Calculated properties

RbMnVCl6 (C2)
functional: r2SCAN+U+rVV10
mean net atomic charge of Rb from Bader analysis: 0.89 e
mean net atomic charge of Mn from Bader analysis: 1.46 e
mean net atomic charge of V from Bader analysis: 1.80 e
mean net atomic charge of Cl from Bader analysis: -0.69 e

ZrAsO<sub>4</sub> (Cm, monoclinic)
functional: r²SCAN
mean net atomic charge of Zr from Bader analysis: 2.73 e
mean net atomic charge of As from Bader analysis: 2.35 e
mean net atomic charge of O from Bader analysis: -1.27 e

Ti<sub>4</sub>Ir<sub>3</sub>Cu intermetallic (Fmmm, orthorhombic)
functional: r²SCAN
mean net atomic charge of Ti from Bader analysis: 1.48 e
mean net atomic charge of Ir from Bader analysis: -1.79 e
mean net atomic charge of Cu from Bader analysis: -0.54 e

YTi<sub>2</sub>Sn intermetallic (Cmcm, orthorhombic)
functional: r²SCAN
mean net atomic charge of Y from Bader analysis: 1.53 e
mean net atomic charge of Sn from Bader analysis: -2.16 e

Y3AuO (Cmcm)
functional: r²SCAN
mean net atomic charge of Y from Bader analysis: 1.44 e
mean net atomic charge of Au from Bader analysis: -2.55 e
mean net atomic charge of O from Bader analysis: -1.57 e

YMoSi (Pnma)
functional: r²SCAN
mean net atomic charge of Y from Bader analysis: 1.56 e
mean net atomic charge of Mo from Bader analysis: -0.18 e
mean net atomic charge of Si from Bader analysis: -1.38 e

Sr3Pt3Ga2 (Pnma)
functional: r²SCAN
mean net atomic charge of Sr from Bader analysis: 1.36 e
mean net atomic charge of Pt from Bader analysis: -1.52 e
mean net atomic charge of Ga from Bader analysis: 0.23 e

C<sub>8</sub>H<sub>20</sub>N<sub>2</sub>O<sub>9</sub> (C2/c, monoclinic)
functional: r2SCAN+rVV10
mean net atomic charge of C from Bader analysis: 0.94 e
mean net atomic charge of H from Bader analysis: 0.30 e
mean net atomic charge of O from Bader analysis: -1.25 e
mean net atomic charge of N from Bader analysis: -1.17 e

La3PSe2 (P-3m1)
functional: r2SCAN+rVV10
mean net atomic charge of La from Bader analysis: 1.60 e
mean net atomic charge of P from Bader analysis: -1.85 e
mean net atomic charge of Se from Bader analysis: -1.48 e

CsCoNpSe3 (Cmcm)
functional: r2SCAN+rVV10
mean net atomic charge of Cs from Bader analysis: 0.80 e
mean net atomic charge of Co from Bader analysis: 0.56 e
mean net atomic charge of Np from Bader analysis: 1.82 e
mean net atomic charge of Se from Bader analysis: -1.06 e

barium chromium plutonium oxide Ba<sub>3</sub>CrPu<sub>2</sub>O<sub>9</sub> (P3m1, trigonal)
functional: r2SCAN+U
mean net atomic charge of Ba from Bader analysis: 1.58 e
mean net atomic charge of Cr from Bader analysis: 1.88 e
mean net atomic charge of Pu from Bader analysis: 2.46 e
mean net atomic charge of O from Bader analysis: -1.28 e

SrPdAl (P4/nmm)
functional: r²SCAN
mean net atomic charge of Sr from Bader analysis: 1.27 e
mean net atomic charge of Pd from Bader analysis: -2.66 e
mean net atomic charge of Al from Bader analysis: 1.39 e

NbGe2 (I4/mmm)
functional: r²SCAN
mean net atomic charge of Nb from Bader analysis: 0.96 e
mean net atomic charge of Ge from Bader analysis: -0.48 e

ordered Mg<sub>2.5</sub>Zn<sub>2.5</sub>Pd (Immm, orthorhombic)
functional: r²SCAN
mean net atomic charge of Mg from Bader analysis: 1.53 e
mean net atomic charge of Pd from Bader analysis: -1.76 e
mean net atomic charge of Zn from Bader analysis: -0.82 e

niobium nickel arsenide Nb<sub>3</sub>Ni<sub>4</sub>As<sub>4</sub> (Pm, monoclinic)
functional: r²SCAN
mean net atomic charge of Nb from Bader analysis: 1.18 e
mean net atomic charge of Ni from Bader analysis: -0.14 e
mean net atomic charge of As from Bader analysis: -0.74 e

sodium manganese oxide NaMnO<sub>4</sub> (P2<sub>1</sub>/c, monoclinic)
functional: r²SCAN
mean net atomic charge of Na from Bader analysis: 0.91 e
mean net atomic charge of Mn from Bader analysis: 2.10 e
mean net atomic charge of O from Bader analysis: -0.75 e